First-principles data

tetragonal PtCrSbO6 (P42nm) by r²SCAN + spin-orbit coupling => magneto-crystalline anisotropy energy density K_MCA -0.30 MJ/m³, magnetic anisotropy energy (MAE) -0.18 meV per magnetic atom
orthorhombic BiP5O14 (Pnma) by r2SCAN => principal EFG component Vzz at the Bi site 14.0 ×10²¹ V/m², η of the EFG at Bi 0.15, Bi quadrupolar coupling magnitude 143 MHz, highest-frequency Bi NQR line 23.8 MHz
Pm-3m TbZn(111) on R-3m Ba3V2O8(0001) by r²SCAN+rVV10 => shortest interfacial contact distance 2.23 Å, interface dipole potential step ΔV 1.97 eV
monoclinic BaTe4O9 (C2/c) by PBEsol => formation enthalpy -1.4 eV per atom